With r2SCAN, we obtain for orthorhombic ScNiGa<sub>3</sub> (No. 62) an energy above hull of 33 meV/atom, a cohesive energy of 3.99 eV/atom, a states at Fermi level of 0.39 per eV per atom, an unenhanced Sommerfeld coefficient of 4.65 mJ/(mol K²) and a density of 6.55 g/cm³. With r2SCAN, we obtain for CaLaMgGa (F-43m) an energy above hull of 79 meV/atom, a cohesive energy of 2.99 eV/atom, a states at Fermi level of 0.41 per eV per atom, an unenhanced Sommerfeld coefficient of 3.88 mJ/(mol K²) and a density of 4.07 g/cm³. Calculations on cubic Sc<sub>4</sub>P<sub>3</sub>Se (No. 221) with r2SCAN yield a lowest optical phonon at the zone centre (negative if imaginary) of 121.4 cm⁻¹, a mean linear thermal expansion coefficient at 300 K of 10.09 10⁻⁶/K, a mean Grüneisen parameter at 300 K of 1.568, a heat capacity at constant pressure at 300 K of 183.44 J/(mol K) and an entropy at 298.15 K of 201.92 J/(mol K). With r2SCAN, we obtain for monoclinic Hf<sub>2</sub>Rh<sub>3</sub>Al<sub>9</sub> (No. 15) an energy above hull of 0.0 meV/atom, a cohesive energy of 5.19 eV/atom, a states at Fermi level of 0.11 per eV per atom, an unenhanced Sommerfeld coefficient of 3.6 mJ/(mol K²), a density of 6.94 g/cm³ and a formation energy with spin-orbit coupling of -0.799 eV/atom. With r2SCAN, we obtain for monoclinic Y<sub>6</sub>AsN<sub>2</sub>S<sub>2</sub> (No. 12) an energy above hull of 87 meV/atom, a cohesive energy of 5.71 eV/atom, a states at Fermi level of 0.38 per eV per atom, an unenhanced Sommerfeld coefficient of 9.9 mJ/(mol K²) and a density of 5.17 g/cm³. Calculations on hexagonal Mn<sub>3</sub>Sn<sub>2</sub>Ge (No. 191) with r2SCAN yield an energy above hull of 91 meV/atom, a cohesive energy of 3.37 eV/atom, a states at Fermi level of 0.38 per eV per atom, an unenhanced Sommerfeld coefficient of 5.34 mJ/(mol K²), a density of 7.29 g/cm³ and a formation energy with spin-orbit coupling of -0.017 eV/atom. Calculations on tetragonal Ag<sub>2</sub>TiSiO<sub>5</sub> (No. 129) with r2SCAN yield a vibrational entropy (50 K) of 45.0 J/(mol K), a vibrational entropy (100 K) of 92.7 J/(mol K), a vibrational entropy (200 K) of 171.0 J/(mol K), a vibrational entropy (298 K) of 232.2 J/(mol K), a vibrational entropy (600 K) of 363.6 J/(mol K) and a vibrational entropy (1000 K) of 471.6 J/(mol K). Calculations on trigonal Tl<sub>2</sub>LiMnH<sub>6</sub> (No. 164) (under an applied pressure of 6 GPa) with PBEsol+DMFT yield an electronic heat capacity coefficient γ of 46.23 mJ/(mol K²). Calculations on Rh4Zn3In (R-3m) with r2SCAN yield an energy above hull of 6 meV/atom, a cohesive energy of 4.04 eV/atom, a states at Fermi level of 0.39 per eV per atom, an unenhanced Sommerfeld coefficient of 7.36 mJ/(mol K²) and a density of 10.63 g/cm³. Calculations on orthorhombic Ti<sub>2</sub>W<sub>10</sub>Al<sub>3</sub>Cu (No. 42) with PBEsol+DMFT yield an electronic heat capacity coefficient γ of 32.86 mJ/(mol K²). With r²SCAN, harmonic, we obtain for monoclinic Ba<sub>2</sub>Zn(PO<sub>4</sub>)<sub>2</sub> (No. 12) a ratio of the lowest phonon gap's upper edge to its lower (1 if there is no gap) by r2SCAN of 1.1, a zero-point energy by r2SCAN of 78.9 meV per atom and a vibrational entropy at 298 K by r2SCAN of 278 J/(mol K). With PET-OMAD-S (machine-learned potential), we obtain for A15 Nb3Pt (Pm-3n) a mean linear thermal expansion coefficient at 300 K of 7.454 10⁻⁶/K, a mean Grüneisen parameter at 300 K of 1.872, a heat capacity at constant pressure at 300 K of 97.20 J/(mol K) and an entropy at 298.15 K of 148.80 J/(mol K). With PBEsol+DMFT, we obtain for orthorhombic Ti<sub>4</sub>CN<sub>3</sub> (No. 47) (lattice fixed to that of Zr<sub>4</sub>CN<sub>3</sub>) an electronic heat capacity coefficient γ of 14.136 mJ/(mol K²). With r2SCAN, we obtain for orthorhombic ZrV<sub>14</sub>W (No. 65) an energy above hull of 61 meV/atom, a cohesive energy of 4.90 eV/atom, a states at Fermi level of 1.15 per eV per atom, an unenhanced Sommerfeld coefficient of 43.2 mJ/(mol K²), a density of 7.16 g/cm³ and a formation energy with spin-orbit coupling of 0.043 eV/atom. Calculations on Cu5Si2S7 (Cc) with r2SCAN yield an energy above hull of 8 meV/atom, a cohesive energy of 4.08 eV/atom, a states at Fermi level of 0.53 per eV per atom, an unenhanced Sommerfeld coefficient of 17.6 mJ/(mol K²) and a density of 4.07 g/cm³. As measured, Cu5Si2S7 (monoclinic) has a density of 4.1 g/cm³. Calculations on tetragonal LaGa<sub>2</sub>Al<sub>2</sub> (No. 139) with r2SCAN yield a vibrational entropy (50 K) of 17.0 J/(mol K), a vibrational entropy (100 K) of 56.5 J/(mol K), a vibrational entropy (200 K) of 122.5 J/(mol K), a vibrational entropy (298 K) of 168.0 J/(mol K), a vibrational entropy (600 K) of 252.0 J/(mol K) and a vibrational entropy (1000 K) of 315.0 J/(mol K). Calculations on orthorhombic NbCoRh (No. 46) with r2SCAN yield an energy above hull of 60 meV/atom, a cohesive energy of 5.79 eV/atom, a states at Fermi level of 0.59 per eV per atom, an unenhanced Sommerfeld coefficient of 4.17 mJ/(mol K²) and a density of 10.01 g/cm³. With r2SCAN, we obtain for triclinic Ti<sub>6</sub>Ni<sub>5</sub>Cu (No. 2) an energy above hull of 35 meV/atom, a cohesive energy of 4.93 eV/atom, a states at Fermi level of 0.78 per eV per atom, an unenhanced Sommerfeld coefficient of 22.0 mJ/(mol K²) and a density of 6.58 g/cm³. With PBEsol+DMFT, we obtain for the (10-10) trigonal Ni<sub>2</sub>Zn<sub>2</sub>Ge surface (No. 164) (slab thickness = 10.2 Å) an electronic heat capacity coefficient γ of 5.065 mJ/(mol K²). With r2SCAN, we obtain for cubic Ti<sub>2</sub>VCo (No. 225) an energy above hull of 54 meV/atom, a cohesive energy of 4.85 eV/atom, a states at Fermi level of 0.79 per eV per atom, an unenhanced Sommerfeld coefficient of 7.48 mJ/(mol K²) and a density of 5.95 g/cm³. With r2SCAN, we obtain for NaFeCoAs2 (I-4m2) an energy above hull of 64 meV/atom, a cohesive energy of 3.53 eV/atom, a states at Fermi level of 0.13 per eV per atom, an unenhanced Sommerfeld coefficient of 1.55 mJ/(mol K²) and a density of 5.22 g/cm³. Calculations on hexagonal Ni<sub>7</sub>Ge (No. 187) with PBEsol+DMFT yield an electronic heat capacity coefficient γ of 91.76 mJ/(mol K²). With r2SCAN, we obtain for monoclinic Y<sub>3</sub>Ni<sub>2</sub>Ge<sub>4</sub> (No. 12) an energy above hull of 0.0 meV/atom, a cohesive energy of 4.97 eV/atom, a states at Fermi level of 0.38 per eV per atom, an unenhanced Sommerfeld coefficient of 8.10 mJ/(mol K²) and a density of 6.42 g/cm³. Calculations on orthorhombic CoNi<sub>2</sub>RuCu<sub>3</sub> (No. 44) with PBEsol+DMFT yield an electronic heat capacity coefficient γ of 87.78 mJ/(mol K²).